[r2SCAN+rVV10] a-Ga₂₉Ge₃₈Se₃₃ (at.%) (remark: a learned potential made the glass): harmonic phonon specific heat at 500 K = 0.330 J g⁻¹ K⁻¹, harmonic phonon specific heat at 600 K = 0.333 J g⁻¹ K⁻¹
[HSE06 with spin-orbit coupling where it matters, at 300 K] normal spinel SnMg₂O₄: HSE06 electron DOS mass = 0.32 m0
[DFT (r2SCAN)] MgSrSbH [No. 156]: m_h* (harmonic average over directions) = 0.455 m0
[DFT (r2SCAN)] ZnLaPO [No. 129]: α_e = 0.836, binding energy of the electron polaron = 36 meV, electron-polaron mass m_pol = 0.31 m0, Fröhlich electron-phonon coupling parameter for holes = 1.29, E_bind of the hole polaron = 55 meV, hole polaron effective mass = 0.73 m0